NbV2Ir (space group Ama2) was studied in r2SCAN, where its D(EF) equals 0.52 per eV per atom.
Within GW (G0W0 from r2SCAN), Ba2Hf3O8 (space group C2/m) is found to have a theoretical direct gap Eg^dir of 6.46 eV, a quasiparticle weight at the valence band maximum of 0.77, a spectral weight of the quasiparticle peak at the CBM of 0.84, a theoretical E_gap with SO coupling of 6.34 eV and a theoretical lowest direct bandgap including spin-orbit interaction of 6.44 eV.
Within r2SCAN+rVV10, CuTe (space group P4/nmm) is found to have a (ρλ)_max (worst transport axis) of 21.3 ×10⁻¹⁶ Ω m².
YRuAsO (space group P4/nmm) was studied in r2SCAN, where its principal EFG component Vzz at the As site equals -6.50 ×10²¹ V/m², its As quadrupolar asymmetry parameter ηQ equals 0.00, its As NQCC (absolute value) equals 48.9 MHz, its highest-frequency As NQR line equals 24.4 MHz and its principal EFG component Vzz at the O site equals 0.02 ×10²¹ V/m².